First-principles data

We ran r2SCAN+rVV10 on Cs2Cu2HfTe4 in C222, orthorhombic and found that its energy separation between the two highest valence bands is 0.31 eV.
When C10H12O4N2 in P-1, triclinic is calculated with r2SCAN+rVV10, the energy separation between the two highest valence bands is 0.40 eV.
When TlP5 in Pmc21, orthorhombic is calculated with r²SCAN, the energy separation between the two highest valence bands is 0.00 eV.
When Cs4Pb3F10 in I4/mmm is calculated with r²SCAN, the energy separation between the two highest valence bands is 0.39 eV.
When BaLaAgSe2S in Cmcm, orthorhombic is calculated with r2SCAN+rVV10, the energy separation between the two highest valence bands is 0.00 eV.
When NaSrP in P-62m is calculated with r2SCAN+rVV10, the energy separation between the two highest valence bands is 0.14 eV.
We ran r2SCAN+rVV10 on C16H15ClN4O2 in P-1, triclinic and found that its energy separation between the two highest valence bands is 0.18 eV.
When Rb2PdSe2 in Immm, orthorhombic is calculated with r2SCAN+rVV10, the energy separation between the two highest valence bands is 0.24 eV.
When AlAs3O9 in Cc, monoclinic is calculated with r²SCAN, the energy separation between the two highest valence bands is 0.01 eV.
When C4H9Br2NO2Pb2 in P-1, triclinic is calculated with r2SCAN+rVV10, the energy separation between the two highest valence bands is 0.11 eV.
When K3Na3MgBr8 in R-3m, rhombohedral is calculated with r2SCAN+rVV10, the energy separation between the two highest valence bands is 0.00 eV.
When scheelite-type RbTcO4 in I41/a is calculated with r²SCAN, the energy separation between the two highest valence bands is 0.00 eV.
When RbKAl2Cl8 in R-3, rhombohedral is calculated with r2SCAN+rVV10, the energy separation between the two highest valence bands is 0.00 eV.
We ran r2SCAN+rVV10 on Cs3PmBi2Te6 in C2/m, monoclinic and found that its energy separation between the two highest valence bands is 0.00 eV.
When Ba6O5Se in C2/m, monoclinic is calculated with r²SCAN, the energy separation between the two highest valence bands is 0.03 eV.
When La3YV4O16 in C222, orthorhombic is calculated with r²SCAN, the energy separation between the two highest valence bands is 0.00 eV.